DFT results

| crystal | symmetry | method | result |
|---|---|---|---|
| breithauptite (NiSb) | - | r2SCAN meta-GGA | elastic constant (C11) 200 GPa; elastic constant (C12) 103 GPa; elastic constant (C13) 79.7 GPa; elastic constant (C33) 202 GPa; elastic constant (C44) 68.5 GPa |
| MgRuIr<sub>2</sub> | P4/mmm | r2SCAN meta-GGA | elastic constant (C11) 498 GPa; elastic constant (C12) 60.2 GPa; elastic constant (C13) 153 GPa; elastic constant (C33) 312 GPa; elastic constant (C44) 130 GPa; elastic constant (C66) 129 GPa |
| Ca(BC<sub>4</sub>N<sub>4</sub>)<sub>2</sub>·3H<sub>2</sub>O | P-1 | r2SCAN+rVV10 | elastic constant (C45) 0.0 GPa; elastic constant (C46) -0.2 GPa; elastic constant (C56) 0.4 GPa |
| Zr<sub>2</sub>CoGe | P2<sub>1</sub>/m | r2SCAN meta-GGA | elastic constant (C11) 243 GPa; elastic constant (C12) 87.5 GPa; elastic constant (C13) 88.1 GPa; elastic constant (C22) 181 GPa; elastic constant (C23) 121 GPa; elastic constant (C33) 165 GPa |
| Rb5NpO6 | C2/m | r2SCAN meta-GGA | elastic constant (C11) 70.6 GPa; elastic constant (C12) 28.9 GPa; elastic constant (C13) 21.9 GPa; elastic constant (C22) 62.9 GPa; elastic constant (C23) 9.5 GPa; elastic constant (C33) 71.8 GPa |
| BaZn<sub>2</sub>(BO<sub>3</sub>)<sub>2</sub> | P2<sub>1</sub>2<sub>1</sub>2<sub>1</sub> | r2SCAN meta-GGA | elastic constant (C11) 161 GPa; elastic constant (C12) 53.8 GPa; elastic constant (C13) 58.5 GPa; elastic constant (C22) 77.6 GPa; elastic constant (C23) 75.0 GPa; elastic constant (C33) 119 GPa |
| La<sub>5</sub>Zn<sub>2</sub>O<sub>2</sub> | Ima2 | r2SCAN+rVV10 | elastic constant (C44) 24.1 GPa; elastic constant (C55) 22.8 GPa; elastic constant (C66) 9.0 GPa |
| PdGaO<sub>2</sub> | R-3m | r2SCAN meta-GGA | elastic constant (C11) 290 GPa; elastic constant (C12) 114 GPa; elastic constant (C13) 98.2 GPa; elastic constant (C33) 576 GPa; elastic constant (C44) 43.1 GPa; elastic constant (C14) 2.6 GPa |
| SrYAg2 | P4/mmm | r2SCAN meta-GGA | elastic constant (C11) 64.0 GPa; elastic constant (C12) 38.0 GPa; elastic constant (C13) 32.1 GPa; elastic constant (C33) 75.1 GPa; elastic constant (C44) 18.5 GPa; elastic constant (C66) 25.6 GPa |
| La<sub>5</sub>Mo<sub>2</sub>O<sub>12</sub> | P1 | r2SCAN+U | elastic constant (C24) 5.7 GPa; elastic constant (C25) 0.1 GPa; elastic constant (C26) -0.8 GPa; elastic constant (C34) 4.8 GPa; elastic constant (C35) 2.3 GPa; elastic constant (C36) -0.3 GPa |
| CoTaTe<sub>2</sub> | P3m1 | r2SCAN+rVV10 | elastic constant (C11) 168 GPa; elastic constant (C12) 72.3 GPa; elastic constant (C13) 11.9 GPa; elastic constant (C33) 47.0 GPa; elastic constant (C44) 10.4 GPa; elastic constant (C14) 1.1 GPa |
| Mn2TiS4 | C2/m | r2SCAN meta-GGA | elastic constant (C46) -4.9 GPa |
| BaZn2P2 | Pnma | r2SCAN meta-GGA | elastic constant (C11) 103 GPa; elastic constant (C12) 38.5 GPa; elastic constant (C13) 43.2 GPa; elastic constant (C22) 133 GPa; elastic constant (C23) 39.0 GPa; elastic constant (C33) 134 GPa |
| LaNbSi | P4/nmm | r2SCAN meta-GGA | elastic constant (C11) 120 GPa; elastic constant (C12) 91.4 GPa; elastic constant (C13) 34.8 GPa; elastic constant (C33) 92.6 GPa; elastic constant (C44) 40.7 GPa; elastic constant (C66) 56.2 GPa |
| Pd(SeO3)2 | P21/c | r2SCAN meta-GGA | elastic constant (C44) 55.6 GPa; elastic constant (C55) 30.3 GPa; elastic constant (C66) 21.5 GPa; elastic constant (C15) 5.3 GPa; elastic constant (C25) 2.7 GPa; elastic constant (C35) 3.2 GPa |
| BiVO4 | C2 | r2SCAN meta-GGA | elastic constant (C44) 16.3 GPa; elastic constant (C55) 57.7 GPa; elastic constant (C66) 13.7 GPa; elastic constant (C15) 18.1 GPa; elastic constant (C25) -16.4 GPa; elastic constant (C35) 19.2 GPa |
| NiRh<sub>4</sub>CuGa<sub>2</sub> | P4/mmm | r2SCAN meta-GGA | elastic constant (C11) 363 GPa; elastic constant (C12) 108 GPa; elastic constant (C13) 185 GPa; elastic constant (C33) 285 GPa; elastic constant (C44) 127 GPa; elastic constant (C66) 50.3 GPa |
| Ag<sub>3</sub>(AsO<sub>4</sub>)<sub>2</sub> | P2<sub>1</sub>/c | r2SCAN meta-GGA | elastic constant (C44) 27.2 GPa; elastic constant (C55) 25.9 GPa; elastic constant (C66) 25.8 GPa; elastic constant (C15) 1.5 GPa; elastic constant (C25) -9.8 GPa; elastic constant (C35) -0.9 GPa |
| Cu8GeS6 | Pmn21 | r2SCAN meta-GGA | elastic constant (C44) 28.8 GPa; elastic constant (C55) 33.2 GPa; elastic constant (C66) 26.2 GPa |
| Rh<sub>4</sub>Ir<sub>5</sub>Pt | C2/m | r2SCAN meta-GGA | elastic constant (C44) 212 GPa; elastic constant (C55) 206 GPa; elastic constant (C66) 155 GPa; elastic constant (C15) -13.6 GPa; elastic constant (C25) -21.1 GPa; elastic constant (C35) 34.8 GPa |
| Ag5Al7 | Pmm2 | r2SCAN meta-GGA | elastic constant (C44) 29.3 GPa; elastic constant (C55) 15.8 GPa; elastic constant (C66) 39.9 GPa |
| Ti<sub>2</sub>PdAl<sub>3</sub> | P6<sub>3</sub>/mmc | r2SCAN meta-GGA | elastic constant (C11) 243 GPa; elastic constant (C12) 65.9 GPa; elastic constant (C13) 77.6 GPa; elastic constant (C33) 265 GPa; elastic constant (C44) 88.7 GPa |
| NaMn<sub>6</sub>(P<sub>3</sub>O<sub>10</sub>)(P<sub>2</sub>O<sub>7</sub>)<sub>2</sub> | P2<sub>1</sub>/m | r2SCAN+U | elastic constant (C11) 139 GPa; elastic constant (C12) 57.5 GPa; elastic constant (C13) 82.9 GPa; elastic constant (C22) 132 GPa; elastic constant (C23) 60.5 GPa; elastic constant (C33) 197 GPa |
| Dy<sub>5</sub>Pd<sub>2</sub>In<sub>4</sub> | Pbam | r2SCAN meta-GGA | elastic constant (C11) 115 GPa; elastic constant (C12) 47.5 GPa; elastic constant (C13) 57.1 GPa; elastic constant (C22) 135 GPa; elastic constant (C23) 55.5 GPa; elastic constant (C33) 98.1 GPa |
| CdVF6 | P-1 | r2SCAN+U | elastic constant (C11) 34.6 GPa; elastic constant (C12) -2.2 GPa; elastic constant (C13) 18.1 GPa; elastic constant (C22) 37.5 GPa; elastic constant (C23) 19.3 GPa; elastic constant (C33) 58.0 GPa |
| K3SnTe3 | P21/c | r2SCAN+rVV10 | elastic constant (C44) 8.0 GPa; elastic constant (C55) 10.2 GPa; elastic constant (C66) 9.0 GPa; elastic constant (C15) 0.9 GPa; elastic constant (C25) 0.1 GPa; elastic constant (C35) 2.7 GPa |
| CaV<sub>3</sub>Sb<sub>4</sub> | Fmmm | r2SCAN meta-GGA | elastic constant (C44) 41.9 GPa; elastic constant (C55) 46.2 GPa; elastic constant (C66) 48.7 GPa |
| MnRuIrAl | F-43m | r2SCAN meta-GGA | elastic constant (C11) 371 GPa; elastic constant (C12) 160 GPa; elastic constant (C44) 162 GPa |
| Ta3Ge2 | P4/mbm | r2SCAN meta-GGA | elastic constant (C11) 305 GPa; elastic constant (C12) 164 GPa; elastic constant (C13) 152 GPa; elastic constant (C33) 293 GPa; elastic constant (C44) 127 GPa; elastic constant (C66) 103 GPa |
| Mg<sub>2</sub>Ni<sub>3</sub>Sn<sub>2</sub> | R3m | r2SCAN meta-GGA | elastic constant (C11) 179 GPa; elastic constant (C12) 88.5 GPa; elastic constant (C13) 57.1 GPa; elastic constant (C33) 191 GPa; elastic constant (C44) 48.8 GPa; elastic constant (C14) -18.0 GPa |
| C<sub>17</sub>H<sub>15</sub>NO<sub>4</sub> | P1 | r2SCAN+rVV10 | elastic constant (C11) 18.3 GPa; elastic constant (C12) 9.3 GPa; elastic constant (C13) 11.7 GPa; elastic constant (C22) 25.0 GPa; elastic constant (C23) 13.1 GPa; elastic constant (C33) 16.3 GPa |
| PtGeAs | P2<sub>1</sub>/c | r2SCAN meta-GGA | elastic constant (C46) -24.8 GPa |